Simulation summary

Q: What does r²SCAN0 give for trigonal K2HfF6 [P-3m1, no. 164]?
A: The net magnetic moment μ is 0.00 μ_B/atom.

Task: estimate the r²SCAN+rVV10 result for orthorhombic YIrCu [Imma, no. 74].
Answer: net magnetic moment μ 0.00 μ_B/atom

Task: estimate the DFT (r2SCAN) result for 12442-type KCa2Fe4As4F2.
Answer: net magnetic moment μ 0.00 μ_B/atom

Q: What does r²SCAN+rVV10 give for orthorhombic FeTa2Se5 [Cmcm, no. 63]?
A: The net magnetic moment μ is 0.00 μ_B/atom.

Q: What does r²SCAN+rVV10 give for InSiPS2 [P2]?
A: The net magnetic moment μ is 0.00 μ_B/atom.

Task: estimate the DFT (r2SCAN) result for rhombohedral MnCo2Ga4 [R-3m, no. 166].
Answer: net magnetic moment μ 0.00 μ_B/atom

Task: estimate the DFT (r2SCAN) result for monoclinic Tl3Np2TiS6 [C2/m, no. 12].
Answer: net magnetic moment μ 0.75 μ_B/atom

Task: estimate the mBJ result for trigonal SrRuTeO6 [P312, no. 149] (-2.4% uniaxial strain along [0001], other dimensions held).
Answer: net magnetic moment μ 0.22 μ_B/atom